crystal; symmetry; system; method; specific surface energy [J/m2]
monoclinic Zn2ScTe4(2 0 1) surface; C2/m; -; r2SCAN+rVV10; 0.29
rhombohedral LiSn3BiTe5(11-20) surface; R3m; 8.8 Å film; GGA-PBEsol; 0.33